- SiGe3 (space group R3m): r2SCAN50 cell volume V (hexagonal axes) 514.0 Å³, number of atoms in the cell 24
- rhombohedral In5N3As2 (space group R-3m, no. 166): HISS cell volume V (hexagonal axes, 30 atoms) 478.9 Å³
- hexagonal CaAgAs (space group P-62m, no. 189): r²SCAN cell volume V 193.1 Å³, number of formula units Z 3
- tetragonal Fe8GaSn5Ge2 (space group I4/mmm, no. 139): r²SCAN cell volume V 434.9 Å³, number of atoms in the cell 32, volume per atom 13.59 Å³
- monoclinic RuFeS4 (space group P2/m, no. 10): LDA cell volume V (6 atoms) 82.62 Å³
- rhombohedral GaAl4P2As3 (space group R3m, no. 160): PET-OMat-S (machine-learned potential) cell volume V (hexagonal axes) 673.8 Å³, number of formula units Z 3
- luzonite-type InGa3P4 (space group P-43m): r²SCAN cell volume V 172.5 Å³, number of formula units Z 1
- cubic MgZnSi (space group F-43m, no. 216): PBEsol cell volume V (12 atoms) 220.6 Å³
- hexagonal Mo3SnS8 (space group P-6m2, no. 187): LDA cell volume V 214.8 Å³, number of atoms in the cell 12
- monoclinic SnSi3O8 (space group C2, no. 5): PBE cell volume V (24 atoms) 393.2 Å³, volume per atom 16.38 Å³
- orthorhombic mercury selenide (space group Pnma, no. 62): r2SCAN+D3(BJ) cell volume V (8 atoms) 219.1 Å³, volume per atom 27.39 Å³
- tetragonal SrCu2O2 (space group I4_1/amd, no. 141): SevenNet-0 (machine-learned potential) cell volume V 300.8 Å³, number of formula units Z 4
- hafnon (hafnium silicate): MACE-MPA-0 (machine-learned potential) cell volume V (24 atoms) 264.1 Å³
- 1T-tantalum disulfide: vdW-DF3-opt1 cell volume V 56.53 Å³, number of atoms in the cell 3
- tetragonal BeZn3Te4 (space group P-4m2, no. 115): PBEsol cell volume V 211.6 Å³, number of atoms in the cell 8
- tetragonal Ba2HfGeO6 (space group P4/mmm, no. 123): optB86b-vdW cell volume V (Z = 1) 134.1 Å³, volume per atom 13.41 Å³
- monoclinic Mn3Cr2O8 (space group C2/m, no. 12): r²SCAN cell volume V 276.4 Å³, number of atoms in the cell 26
- tetragonal RbNaS (space group P4/nmm, no. 129): r2SCAN+rVV10 cell volume V 163.3 Å³, number of atoms in the cell 6
- orthorhombic K2PdSe2 (space group Immm, no. 71): r2SCAN+rVV10 cell volume V 264.6 Å³, number of atoms in the cell 10
- orthorhombic Pd3Ag2Sb (space group Cmmm, no. 65): r²SCAN cell volume V (12 atoms) 201.6 Å³
- trigonal ErAgTe2 (space group P3m1, no. 156): r2SCAN+rVV10 cell volume V 123.0 Å³, number of formula units Z 1
- MgHg2F6 (space group P-31m): PBEsol cell volume V 125.9 Å³, number of formula units Z 1
- SrWN3 (space group P1): HSE06 cell volume V 143.1 Å³, number of atoms in the cell 10
- tetragonal FeRhAg (space group P4/nmm, no. 129): PBEsol (remark: not the ground state) cell volume V 83.44 Å³, number of formula units Z 2
- AlGeTe3 (space group P-31m): optPBE-vdW cell volume V 314.4 Å³, number of formula units Z 2
- In2GaAs3 (space group Imm2): PET-OMat-S (machine-learned potential) cell volume V (12 atoms) 331.3 Å³
- tetragonal ScPt8 (space group I4/mmm, no. 139): SevenNet-0 (machine-learned potential) cell volume V 285.7 Å³, number of formula units Z 2
- orthorhombic gold(I) sulfide (space group Cmcm, no. 63): r²SCAN cell volume V 286.3 Å³, number of formula units Z 4, volume per atom 23.86 Å³
- trigonal Hf3Ta2NbN6 (space group P3m1, no. 156): r²SCAN cell volume V (Z = 1) 132.5 Å³
- AuCu3-type YPd3: SCAN cell volume V 67.92 Å³, number of atoms in the cell 4
- monoclinic yttrium bromide (space group C2/m, no. 12): LDA cell volume V (16 atoms) 514.1 Å³
- rhombohedral SrHfCO (space group R3m, no. 160): PBEsol cell volume V (hexagonal axes) 175.2 Å³, number of atoms in the cell 12